Simulation summary

With r2SCAN with HSE06's shift, we obtain for glassy Nb–Pb–Ba–O (20 at.% Nb, 7.7 at.% Pb, 7.4 at.% Ba and 65 at.% O) (remark: a learned potential made the glass) a theoretical Eg (Tauc) of 4.000 eV and a n (λ = 633 nm) of 2.051. Calculations on glassy GeSbTe (atomic ratio Ge:Sb:Te = 13:6:81) with r2SCAN with HSE06's shift (remark: a learned potential made the glass; this method failed a lab check: Tauc gap, between like materials) yield a theoretical Eg (Tauc) of 0.520 eV. With r2SCAN with HSE06's shift, we obtain for glassy GeSbTeSe (atomic ratio Ge:Sb:Te:Se = 16:48:16:20) (remark: a learned potential made the glass; this method failed a lab check: Tauc gap, between like materials) a theoretical Eg (Tauc) of 0.426 eV. With r2SCAN with HSE06's shift, we obtain for glassy Zr–Al–O–N (33.8 at.% Zr, 3.8 at.% Al, 40.6 at.% O and 21.8 at.% N) (remark: a learned potential made the glass) a theoretical Eg (Tauc) of 3.239 eV and a n (λ = 633 nm) of 2.453. Calculations on glassy Ge–Ti–O (17 at.% Ge, 16.3 at.% Ti and 66.7 at.% O) with r2SCAN with HSE06's shift (remark: a learned potential made the glass) yield a theoretical Eg (Tauc) of 4.513 eV and a n (λ = 633 nm) of 1.944. With r2SCAN with HSE06's shift, we obtain for amorphous Si68Al20Y12 oxide (remark: a learned potential made the glass) a theoretical Eg (Tauc) of 6.688 eV and a n (λ = 633 nm) of 1.563. Calculations on amorphous Al56Si44 oxynitride with 44% N with r2SCAN with HSE06's shift (remark: a learned potential made the glass) yield a theoretical Eg (Tauc) of 5.045 eV and a n (λ = 633 nm) of 1.823. With r2SCAN with HSE06's shift, we obtain for glassy GeTe (atomic ratio Ge:Te = 24:76) (remark: a learned potential made the glass; this method failed a lab check: Tauc gap, between like materials) a theoretical Eg (Tauc) of 0.671 eV. Calculations on amorphous Si67Ca19Al14 oxide with r2SCAN with HSE06's shift (remark: a learned potential made the glass) yield a theoretical Eg (Tauc) of 6.668 eV and a n (λ = 633 nm) of 1.548. Calculations on glassy Hf–Zr–Si–O (20 at.% Hf, 8.3 at.% Zr, 5 at.% Si and 66.7 at.% O) with r2SCAN with HSE06's shift (remark: a learned potential made the glass) yield a theoretical Eg (Tauc) of 5.37 eV and a n (λ = 633 nm) of 2.049. With r2SCAN with HSE06's shift, we obtain for glassy GeSbTe (atomic ratio Ge:Sb:Te = 26:36:38) (remark: a learned potential made the glass; this method failed a lab check: Tauc gap, between like materials) a theoretical Eg (Tauc) of 0.315 eV. Calculations on glassy Zn–Ge–W–O (19 at.% Zn, 10.8 at.% Ge, 7.4 at.% W and 62.8 at.% O) with r2SCAN with HSE06's shift (remark: a learned potential made the glass) yield a theoretical Eg (Tauc) of 4.19 eV and a n (λ = 633 nm) of 1.903. Calculations on glassy Ta–Si–O (19 at.% Ta, 11.2 at.% Si and 69.8 at.% O) with r2SCAN with HSE06's shift (remark: a learned potential made the glass) yield a theoretical Eg (Tauc) of 4.925 eV and a n (λ = 633 nm) of 1.892.